DFT results

Q: What does r2SCAN meta-GGA give for amorphous Ge0.47S0.3Te0.14In0.09 (remark: a learned potential made the glass)?
A: The ε(0) is 26.216.